[r²SCAN] Zn4BeSe2Te3 [Cm, No. 8], at 3 GPa: lowest ω_opt(Γ) (< 0 if imaginary) = 46.85 cm^-1, mean high-frequency relative permittivity = 7.167, directionally averaged long-wavelength refractive index = 2.677
[r²SCAN] TaIr4Al5 [P4/mmm]: unscreened free-carrier plasma energy ħω_p = 4.04 eV, lowest bare plasma energy over all polarisations = 3.87 eV, lowest volume plasmon energy Ep = 23.11 eV, LSPR quality factor −ε′/ε″ (λ = 633 nm) = 0.08, solar absorptivity of the opaque material = 45 %, T_vis of a 10 nm film = 27 %
[LDA] InAu2Cu [P4/mmm, No. 123]: density of states N(E) averaged over approximately EF ± 0.2 eV = 0.289 states/eV per atom, ⟨vF⟩ = 11.79 10⁵ m/s
[r²SCAN] AuRaF6 [P-1, No. 2]: hole effective mass at 20° from [1−1−1] = 26 m_e, hole effective mass at 19° from [111] = 42 m_e